{"compound": "K2TaNbO6", "space_group": "No. 225", "method": "WC", "unit cell volume [Å³]": 507.9, "number of atoms in the cell": 40}